Computed values

Q: What does r²SCAN give for ZrZnIn₂ intermetallic in No. 123?
A: The unit cell volume is 80.00 Å³ and the number of formula units Z is 1.

Q: What does r²SCAN give for ZrFe₆Ge₆ (zirconium iron germanide) in No. 191?
A: The unit cell volume (13 atoms) is 180.7 Å³.

Q: What does HSE give for SiGe₅Sb₈ in No. 9?
A: The unit cell volume is 1728 Å³ and the number of formula units Z is 4.

Q: What does GGA-PBEsol give for NaLi₂AgI₄ (sodium lithium silver iodide) in No. 82?
A: The unit cell volume (16 atoms) is 556.7 Å³ and the volume per atom is 34.79 Å³.

Q: What does mBEEF give for Ti₄CP₂N in No. 164?
A: The unit cell volume is 97.96 Å³ and the number of atoms in the cell is 8.

Task: estimate the PET-OMat-S (machine-learned potential) result for Ti₂Pd₂AlP (titanium palladium aluminum phosphide) in No. 160.
Answer: unit cell volume (hexagonal axes, 18 atoms) 309.7 Å³

Q: What does PET-OMAD-S+D3(BJ) (machine-learned potential) give for 2H-AgGaO2 in P63/mmc?
A: The unit cell volume is 93.36 Å³ and the number of atoms in the cell is 8.

Q: What does r²SCAN give for InZrF5 in C2/c?
A: The unit cell volume is 515.8 Å³, the number of formula units Z is 4 and the volume per atom is 18.42 Å³.

Task: estimate the GGA-PBEsol result for ordered CaMgSi₀.₂₅Ge₀.₇₅ in No. 107.
Answer: unit cell volume (24 atoms) 554.3 Å³

Q: What does r²SCAN+rVV10 give for PbSn₂Te₃ (lead tin telluride) in No. 71?
A: The unit cell volume (Z = 2) is 390.7 Å³ and the volume per atom is 32.55 Å³.

Task: estimate the GGA-PBE result for CaScSbTe in R3m.
Answer: unit cell volume (hexagonal axes, Z = 3) 349.1 Å³

Task: estimate the MACE-MPA-0 (machine-learned potential) result for GeCS₄ in No. 82.
Answer: unit cell volume (Z = 2) 246.2 Å³